First-principles data

Crystal & Space group & Case & Theory & Remark & Result \\
\hline
C$_{8}$H$_{10}$ & No. 14 & - & r2SCAN+rVV10 & - & m$_{e}$* along a 1.0 m_e; electron effective mass along b 2.6 m_e; effective mass of electrons along the ab-plane normal 5.6 m_e \\
NiAs(10$\bar{1}$0) [P6$_{3}$/mmc] on HfZrO$_{4}$(001) [P$\bar{1}$] [baddeleyite (001)] & - & - & r2SCAN+rVV10 & - & shortest film–substrate distance 1.85 Å; interface dipole (ID) 0.34 eV \\
4H-ZnS & - & substitutional Fe impurity at the Zn site, site 2a at 0 0 0 & DFT-HSE06 & - & PL band width W(300 K) for electron capture by the +1 state 0.34 eV \\
scheelite-type LaAsO$_{4}$ & - & - & DFT-r2SCAN & - & constant-volume specific heat (Cv, 298 K) 0.403 kJ/(kg K) \\
KNaYb$_{2}$Se$_{4}$ & No. 187 & 1 + 1 superlattice & DFT-HSE06 & - & ρ$_{calc}$ 5.658 g/cm³; average nearest-neighbour interatomic distance 2.911 Å; lattice parameter along the a axis 4.076 Å; cell parameter along the c axis 14.77 Å; mean separation ⟨d⟩ between sodium and its 6 closest neighbors 3.071 Å; mean separation ⟨d⟩ between potassium and its 6 closest neighbors 3.289 Å \\
LiSrN & No. 131 & - & DFT-HSE06 & - & computed smallest direct band-gap energy E$_{g}$,dir 1.74 eV \\
AgIn4SnS8 & R3m & - & DFT-r2SCAN & - & mean atoms-in-molecules (AIM) charge on Ag 0.46 e; mean atoms-in-molecules (AIM) charge on In 1.41 e; mean atoms-in-molecules (AIM) charge on Sn 1.43 e; mean atoms-in-molecules (AIM) charge on S -0.94 e \\
Sr2Ga3 & Cmcm & (001) surface, 10.8 Å film & SOGGA & - & DOS within ~0.2 eV of E$_{F}$ 0.671 states/eV per atom \\
CdIn$_{2}$GeN$_{4}$ & No. 121 & - & DFT-PBEsol & - & bulk modulus B$_{0}$ 146 GPa \\
PdPtF$_{6}$ & No. 148 & - & DFT-r2SCAN & - & band gap pressure coefficient 3.6 meV/GPa; computed V(dE_g/dV) -0.15 eV; computed hydrostatic deformation potential of the lowest direct gap (dE/d ln V) -1.80 eV; d(log moment)/d(log volume) 0.01; inverse volume compressibility 41.9 GPa \\
La$_{3}$MoO$_{6}$ & No. 148 & at 300 K & r2SCAN+U & - & 50% quantile of the κ$_{L}$-weighted phonon frequency distribution for a 100 nm grain size 60 cm^-1; 90% quantile of the κ$_{L}$-weighted phonon frequency distribution for a 100 nm grain size 151 cm^-1 \\
MgGa$_{2}$SiO$_{6}$ & No. 2 & - & DFT-r2SCAN & - & ΔH$_{f}$ -2.57 eV/atom \\
Na2O2 & P-62m & - & DFT-HSE06 & - & computed energy gap 3.95 eV \\
Y4Pd3Si & Pmm2 & - & r2SCAN+rVV10 & - & ρ$_{calc}$ 6.56 g/cm³; energy relative to competing phases 24 meV per atom; crystal binding energy relative to isolated atoms 5.33 eV/atom; density of states at the Fermi level 0.67 per eV per atom \\
ZnMoO$_{4}$ & No. 12 & - & DFT-HSE06 & - & electronic contribution to the dielectric constant 3.55; index of refraction (n) 1.88; n$_{max}$ − n$_{min}$ 0.061; R (below E$_{g}$) 0.094; optical polarizability 8.81 Å³ per formula unit \\
Mn$_{5}$Te$_{4}$ & No. 87 & - & DFT-PBEsol & - & V/N 18.4 Å³ per atom \\
BaSr$_{2}$CaSe$_{2}$S$_{2}$ & No. 10 & - & SG4 & - & computed energy gap 2.02 eV \\
rutile SnO$_{2}$ & No. 136 & complex of a substitutional Nb impurity at the Sn site and a substitutional Ga impurity at the Sn site & DFT-HSE06 & - & (0/1+) donor level above the valence band 0.34 eV; (0/1+) donor level below the conduction band 2.50 eV \\
NaInBr$_{4}$ & No. 19 & - & r2SCAN+rVV10 and r2SCAN & - & second-order elastic constant C$_{44}$ 6.7 GPa; second-order elastic constant C$_{55}$ 6.6 GPa; second-order elastic constant C$_{66}$ 6.3 GPa \\
LiRhF$_{6}$ & No. 148 & - & DFT-r2SCAN & - & electron effective mass 23.00 m_e \\
Be3ZnO4 & I-42m & (100) surface, 4.0 Å film & DFT-PBEsol & - & surface electron affinity (EA) 6.57 eV \\
PtAl$_{4}$Si & No. 123 & - & BEEF-vdW & - & ΔH$_{f}$ -0.41 eV/atom \\
ScPd$_{2}$Cd & No. 225 & - & DFT-r2SCAN & - & Fermi-level density of states 0.56 per eV per atom \\
Li$_{4}$CuGa$_{2}$SbS$_{8}$ & No. 111 & (110) facet & r2SCAN+rVV10 & may be polar & specific surface energy 0.74 J m-2 \\
khatyrkite (CuAl$_{2}$) & - & (101) facet, top layer Al, then Cu & DFT-r2SCAN & - & displacement of surface aluminum atoms away from the middle of the slab -0.10 Å \\
AgRu(PO4)2 & C2/m & - & DFT-r2SCAN & - & PDOS(E$_{F}$) of silver 4d orbitals per eV per atom of Ag 0.34; PDOS(E$_{F}$) of ruthenium 4d orbitals per eV per atom of Ru 0.44; PDOS(E$_{F}$) of phosphorus 3p orbitals per eV per atom of P 0.007; PDOS(E$_{F}$) of oxygen 2p orbitals per eV per atom of O 0.046 \\
C28H22N8O6 & P-1 & - & r2SCAN + SOC & - & VB spin splitting 0.00 meV; VB spin-splitting coefficient α 0.00 eV Å; spin splitting Δ$_{CB}$ 0.00 meV; coefficient α of the linear-in-k spin splitting in the conduction band 0.00 eV Å \\
Cs2HgSBr6 & I4/mmm & - & r2SCAN+rVV10 & - & electron effective mass 0.48 m_e \\
C$_{10}$H$_{13}$NO$_{3}$ & No. 2 & - & r2SCAN+rVV10 & - & EFG V$_{zz}$ (N) 4.57 ×10²¹ V/m²; asymmetry parameter η of the N EFG tensor 0.52; unsigned quadrupole coupling constant (QCC) of N 2.26 MHz; position of the highest-frequency peak in the nitrogen NQR spectrum 1.99 MHz \\
La$_{2}$NiAlO$_{6}$ & No. 12 & - & r2SCAN+U & without LO-TO splitting & maximum zone-center phonon frequency (no LO-TO splitting) 711 cm^-1 \\
BiInWO$_{6}$ & No. 163 & conduction electrons & r2SCAN + SOC & - & maximum PF/τ at 300 K 9.9 ×10¹⁰ W/(m K² s); maximum PF/τ at 600 K 25 ×10¹⁰ W/(m K² s); maximum PF/τ at 900 K 36 ×10¹⁰ W/(m K² s) \\
Sr$_{3}$Zn$_{2}$P$_{4}$ & No. 12 & - & DFT-r2SCAN & - & rms vibrational amplitude of strontium along a single axis at T = 0 K 0.043 Å; rms vibrational amplitude of zinc along a single axis at T = 0 K 0.047 Å; rms vibrational amplitude of phosphorus along a single axis at T = 0 K 0.052 Å \\